Simulation summary

formula  space group  measured  theory  heat capacity at constant pressure at 300 K by a learned potential [J/(mol K)]
Ga2ZnIr3  P4/mmm, no. 123  -  a learned potential, quasi-harmonic to first order, at constant pressure, on a structure that the potential relaxed and DFT didn't  144.6
Bi2NdNa3  P-3m1, no. 164  -  PET-OMat, quasi-harmonic to first order, at constant pressure (on a structure that the potential relaxed and DFT didn't)  155.4
Pd3Lu3Sb2As  P-62m, no. 189  -  a learned potential, quasi-harmonic to first order, at constant pressure, on a structure that the potential relaxed and DFT didn't  224.1
InVO4  Cmcm  -  PET-OMAD, quasi-harmonic to first order, at constant pressure (on a structure that the potential relaxed and DFT didn't)  112.2
Bi2Pd3Lu3As  P-62m, no. 189  -  a learned potential, quasi-harmonic to first order, at constant pressure, on a structure that the potential relaxed and DFT didn't  228.6
ZnSO2  P-1, no. 2  -  PET-MAD, quasi-harmonic to first order, at constant pressure (on a structure that the potential relaxed and DFT didn't)  72.0
anatase TiO2  I4_1/amd, no. 141  heat capacity 56.4 J/(mol K) (anatase, 298.15 K)  PET-OMAD, quasi-harmonic to first order, at constant pressure (on a structure that the potential relaxed and DFT didn't)  57.3
CrNi2LiO4  I4/mmm, no. 139  -  a learned potential, quasi-harmonic to first order, at constant pressure, on a structure that the potential relaxed and DFT didn't  155.2
Ta6ZrB4C5  R-3m, no. 166  -  a learned potential, quasi-harmonic to first order, at constant pressure, on a structure that the potential relaxed and DFT didn't  282
LaRuPO  P4/nmm  -  PET-MAD, quasi-harmonic to first order, at constant pressure (on a structure that the potential relaxed and DFT didn't)  88.4
PbBa8Ge3  Pm, no. 6  -  PET-OMAD, quasi-harmonic to first order, at constant pressure (on a structure that the potential relaxed and DFT didn't)  301
Zr3IrTe3  P63/m  -  a learned potential, quasi-harmonic to first order, at constant pressure, on a structure that the potential relaxed and DFT didn't  169.4
Zn2Cd5Tm2  C2/m, no. 12  -  a learned potential, quasi-harmonic to first order, at constant pressure, on a structure that the potential relaxed and DFT didn't  227.7
K4Li3As7Te7O42  P3  -  a learned potential, quasi-harmonic to first order, at constant pressure, on a structure that the potential relaxed and DFT didn't  1090
Al3La2Ge4  Cmce, no. 64  -  a learned potential, quasi-harmonic to first order, at constant pressure, on a structure that the potential relaxed and DFT didn't  218.7
InPt2Ca2  P4/mbm, no. 127  -  PET-OMAD, quasi-harmonic to first order, at constant pressure (on a structure that the potential relaxed and DFT didn't)  123.0